Q: What does DFT (r2SCAN) give for CuCoZrS4 (No. 74)?
A: The barycentre of the filled part of the S 3p band referenced to the valence band edge Ev is -3.66 eV.

Task: estimate the r2SCAN+rVV10 result for LuSeAt (Pmmn).
Answer: barycentre of the filled part of the At 6p band referenced to the valence band edge Ev -1.59 eV

Task: estimate the r2SCAN+U result for SrAg2NpBr8 (No. 2).
Answer: barycentre of the filled part of the Br 4p band referenced to the valence band edge Ev -2.15 eV

Task: estimate the r2SCAN+rVV10 result for MnSbTe2I (No. 12).
Answer: barycentre of the filled part of the Te 5s band referenced to the valence band edge Ev -11.06 eV, occupation n_5p per Te atom 4.4, barycentre of the filled part of the Te 5p band referenced to the valence band edge Ev -2.63 eV, occupation n_5p per I atom 5.5 and barycentre of the filled part of the I 5p band referenced to the valence band edge Ev -2.38 eV

Q: What does r2SCAN+rVV10 give for RbPaSe2Cl (No. 11)?
A: The barycentre of the filled part of the Se 4p band referenced to the valence band edge Ev is -2.87 eV, the occupation n_3p per Cl atom is 5.4 and the barycentre of the filled part of the Cl 3p band referenced to the valence band edge Ev is -4.36 eV.

Task: estimate the r2SCAN+rVV10 result for UTeI (No. 59).
Answer: barycentre of the filled part of the Te 5p band referenced to the valence band edge Ev -2.81 eV, occupation n_5p per I atom 5.2 and barycentre of the filled part of the I 5p band referenced to the valence band edge Ev -3.38 eV

Task: estimate the r2SCAN+rVV10 result for CsFeZrSe3 (No. 11).
Answer: barycentre of the filled part of the Se 4p band referenced to the valence band edge Ev -3.32 eV

Task: estimate the r2SCAN+rVV10 result for Cs2AgAcI6 (No. 164).
Answer: barycentre of the filled part of the Ac 5f band referenced to the valence band edge Ev -2.24 eV, occupation n_5p per I atom 5.4 and barycentre of the filled part of the I 5p band referenced to the valence band edge Ev -1.62 eV

Q: What does r2SCAN+rVV10 give for CsTlAgI3 (No. 11)?
A: The barycentre of the filled part of the Ag 4d band referenced to the valence band edge Ev is -3.19 eV, the occupation n_5p per I atom is 5.5 and the barycentre of the filled part of the I 5p band referenced to the valence band edge Ev is -1.65 eV.

Q: What does r2SCAN+rVV10 give for Na3AgNp2Te6 (No. 12)?
A: The barycentre of the filled part of the Te 5s band referenced to the valence band edge Ev is -10.24 eV, the occupation n_5p per Te atom is 4.6 and the barycentre of the filled part of the Te 5p band referenced to the valence band edge Ev is -1.80 eV.

Task: estimate the r2SCAN+rVV10 result for RbBaNbSe4 (No. 11).
Answer: barycentre of the filled part of the Se 4p band referenced to the valence band edge Ev -1.58 eV

Task: estimate the r2SCAN+rVV10 result for Ba2CuPaS5 (No. 36).
Answer: barycentre of the filled part of the Pa 5f band referenced to the valence band edge Ev -2.07 eV, occupation n_3p per S atom 4.8 and barycentre of the filled part of the S 3p band referenced to the valence band edge Ev -2.78 eV